Computed values

| Crystal | Space group | Case | Method | Calculated band-gap energy [eV] | experimental value |
|---|---|---|---|---|---|
| spinel zinc ferrite | Fd-3m | lattice parameters and atomic positions from r2SCAN+U | PBEsol with ACBN0's U's | 1.03 | band gap = 1.9 eV (spinel) |
| 8H-silicon carbide | - | [11-20]–[1-100] shear strain: +1.8% | TM | 1.55 | unstrained SiC (8H, P63mc): band gap = 2.86 eV (indirect, exciton gap) |
| Cu7AlSe8 | C2 | - | r²SCAN | 0.00 | - |
| Na2SrMnBr6 | R3 | - | HSE | 4.95 | - |
| Fe2Au6Cu | C2/m | - | WC | 0.00 | - |
| ordered Sr0.5Ca0.5AuIn | P-3m1 | - | HSE | 0.00 | - |
| C13H9Cl2N5 | P-1 | - | r2SCAN+rVV10 | 3.32 | - |
| Hf2Sn | I4/mmm | lattice fixed to that of Ti2Sn | DFT-LDA | 0.00 | - |